Simulation summary

Compound; Symmetry; Theory; Unit-cell volume (8 atoms) [Å³]
Ga2NP; P-4m2; r2SCAN meta-GGA; 122.7